Calculated properties

| crystal | space group | theory | result |
|---|---|---|---|
| Sc₄Pd₂CuAl | R3̄m, no. 166 | r2SCAN meta-GGA | mean Bader basin volume (Sc) 11.5 Å³; mean Bader basin volume (Pd) 27.2 Å³; mean Bader basin volume (Cu) 22.3 Å³; mean Bader basin volume (Al) 22.2 Å³ |
| La₆Ir₃Au₂ | C2/m, no. 12 | r2SCAN meta-GGA | mean Bader basin volume (La) 26.5 Å³; mean Bader basin volume (Ir) 33.6 Å³; mean Bader basin volume (Au) 37.8 Å³ |
| La3Au4Ga7 | C2/m | r2SCAN meta-GGA | mean Bader basin volume (La) 21.6 Å³; mean Bader basin volume (Au) 25.3 Å³; mean Bader basin volume (Ga) 17.8 Å³ |
| ScZr₂Ni₃Al₃ | Amm2, no. 38 | r2SCAN meta-GGA | mean Bader basin volume (Sc) 10.9 Å³; mean Bader basin volume (Zr) 14.4 Å³; mean Bader basin volume (Ni) 22.6 Å³; mean Bader basin volume (Al) 11.6 Å³ |
| Zr₄SnC₂Bi | P6̄m2, no. 187 | r2SCAN meta-GGA | mean Bader basin volume (Zr) 14.3 Å³; mean Bader basin volume (Sn) 29.6 Å³; mean Bader basin volume (C) 15.3 Å³; mean Bader basin volume (Bi) 30.1 Å³ |
| NaBiZn2F8 | Cmmm | r2SCAN meta-GGA | mean Bader basin volume (Na) 7.7 Å³; mean Bader basin volume (Bi) 17.3 Å³; mean Bader basin volume (Zn) 9.1 Å³; mean Bader basin volume (F) 15.3 Å³ |
| RhInBi | F-43m | r2SCAN meta-GGA | mean Bader basin volume (Rh) 21.3 Å³; mean Bader basin volume (In) 20.6 Å³; mean Bader basin volume (Bi) 26.4 Å³ |
| Ni₄AuGa₃ | P4/mmm, no. 123 | r2SCAN meta-GGA | mean Bader basin volume (Ni) 11.6 Å³; mean Bader basin volume (Au) 18.1 Å³; mean Bader basin volume (Ga) 11.7 Å³ |
| Ca₂Fe₂O₅ | Ima2, no. 46 | r2SCAN+U | mean Bader basin volume (Ca) 11.7 Å³; mean Bader basin volume (Fe) 8.6 Å³; mean Bader basin volume (O) 14.2 Å³ |
| AuIrBr₄ | C2/c, no. 15 | r2SCAN+rVV10 | mean Bader basin volume (Au) 32.5 Å³; mean Bader basin volume (Ir) 16.4 Å³; mean Bader basin volume (Br) 31.3 Å³ |
| Zr₆AlP₂ | P6̄2m, no. 189 | r2SCAN meta-GGA | mean Bader basin volume (Zr) 17.6 Å³; mean Bader basin volume (Al) 21.5 Å³; mean Bader basin volume (P) 24.4 Å³ |
| Hf2CoP | P21/m | r2SCAN meta-GGA | mean Bader basin volume (Hf) 14.0 Å³; mean Bader basin volume (Co) 16.9 Å³; mean Bader basin volume (P) 19.3 Å³ |